## Fe₂Al (space group C2/m, No. 12)
r2SCAN results
reflectance (450 nm): 47 %
reflectance (550 nm): 50 %
reflectance (633 nm): 55 %
reflectance (650 nm): 57 %

## ordered Sc₀.₅In₀.₅N (space group Pna2₁, No. 33)
an independent-particle absorption spectrum (r2SCAN, shifted to HSE06's gap) results
computed height of the onset of absorption above the band gap: 0.46 eV
birefringence at 589 nm: 0.049
refractive index at 589 nm: 2.49

## YOI/SnS₂ vdW heterojunction
HSE06 with r2SCAN's spin-orbit shift results
computed lower sheet's gap: 2.46 eV
computed upper sheet's gap: 4.44 eV

## NbMo (space group Amm2, No. 38)
r2SCAN results
computed band gap: 0.0 eV

## amorphous Sn–Ge–As–Te (5 at.% Sn, 26 at.% Ge, 19 at.% As and 50 at.% Te)
r2SCAN with HSE06's shift results
remark: a learned potential made the glass
refractive index at 1550 nm: 4.487

## Rb₂Zn₃Sn₂Sb₆ (space group I4̄3m, No. 217), temperature: 300, mass of: Rb, mass: 39.1
Boltzmann equation in r2SCAN, with Rb's mass set to 39.1 results
mean width of the phonons, as a share of their frequency, at 300 K by the Boltzmann equation in r2SCAN, with one element's mass changed: 1.87 %

## Ba₃SrMg₂Si₄O₁₄ (space group Cm, No. 8), 300 K
r2SCAN results
lattice thermal conductivity within one 100 nm grain (a): 2.2 W/(m K)
lattice thermal conductivity within one 100 nm grain (b): 2.2 W/(m K)
lattice thermal conductivity within one 100 nm grain (c): 1.5 W/(m K)

## HfTi₂Ge (space group Cmcm, No. 63)
r2SCAN results
computed band gap: 0.0 eV

## In₄Ga₂AlAs₇ (space group Cm, No. 8), Gaᵢ×, 42-atom cell, chemical potentials of the pure elements
HSE06 results
remark: doubtful: it includes the strain energy of another functional's geometry
formation energy: 2.7 eV

## NbSe₂(0001) on a Pd₃Sn(100) substrate
r2SCAN+rVV10 results
work of separation: 1.68 J/m²
shortest distance across: 2.45 Å
contact potential: 0.80 eV

## CuSi₂ (space group P4/mmm, No. 123)
rVV10 results
formation energy: 0.3 eV/atom

## ZrGeTe₃Se (space group Cmc2₁, No. 36)
r2SCAN+rVV10 shifted to the HSE06 gap results
refractive index at long wavelengths: 3.41
electronic permittivity: 11.6
refractive index at 589 nm: 3.99
birefringence at long wavelengths: 0.297
birefringence at 589 nm: 0.369
onset of direct absorption at 1 per μm: 1.34 eV